{"compound": "Mo (111) [Im-3m]/CaMg2Sb2 (0001) [P-3m1] interface", "method": "r2SCAN+rVV10", "shortest interatomic distance across the interface [Å]": 2.71, "interfacial dipole energy [eV]": 1.10}
{"compound": "Im-3m Cs(110) on P21/c As2Se3(010)", "method": "r2SCAN+rVV10", "shortest interatomic distance across the interface [Å]": 3.25, "interfacial dipole energy [eV]": -2.44}